We ran DFT (r2SCAN) on GaCd2CuSe4 (No. 31) and found that its electronic permittivity by r2SCAN is 7.89.
When In5AuSe4S4 (No. 35) is calculated with DFT (r2SCAN), the electronic permittivity by r2SCAN is 6.92.
When AgCuZnSiTe4 (I-4) is calculated with DFT (r2SCAN), the electronic permittivity by r2SCAN is 10.72.
When InCl3 (No. 12) is calculated with DFT (r2SCAN), the electronic permittivity by r2SCAN is 2.99.
We ran DFT (r2SCAN) on Mg2Sr2ON2 (No. 166) and found that its electronic permittivity by r2SCAN is 4.68.